Task: estimate the rev-vdW-DF2 result for CsCl-type AgLa in Pm3̄m, #221.
Answer: unit cell volume 54.36 Å³, number of atoms in the cell 2 and volume per atom 27.18 Å³

Task: estimate the r2SCAN result for Nb₂Sn₃Zr₃ in P6₃/mcm, #193.
Answer: unit cell volume 341.6 Å³ and number of atoms in the cell 16

Q: What does r2SCAN give for ISSb in I4̄, #82?
A: The unit cell volume (Z = 8) is 864.2 Å³ and the volume per atom is 36.01 Å³.

Q: What does r2SCAN+D3(BJ)-ATM give for H₆KRhSr in F4̄3m, #216?
A: The unit cell volume (Z = 4) is 453.8 Å³.

Q: What does r2SCANh give for Ba₂S₃Zn in Pnma, #62?
A: The unit cell volume (Z = 4) is 645.8 Å³.

Q: What does r2SCAN give for Ag₇SnSr₂ in P4̄m2, #115?
A: The unit cell volume (10 atoms) is 237.4 Å³.

Task: estimate the optB88-vdW result for HfSn2S3Se3 in P3m1.
Answer: unit cell volume 224.2 Å³ and number of formula units Z 1

Q: What does r2SCAN+rVV10 give for AlGaSb₂ in R3m, #160?
A: The unit cell volume (hexagonal axes, 12 atoms) is 346.0 Å³ and the volume per atom is 28.83 Å³.